DFT results

When CaIn2 (space group P6_3/mmc) is calculated with revTPSS, the atomic volume is 26.2 Å³ per atom.
When V16SiC4 (space group C2/m) is calculated with r²SCAN, the average QTAIM charge of V is 0.58 e, the average QTAIM charge of Si is -1.51 e and the average QTAIM charge of C is -1.93 e.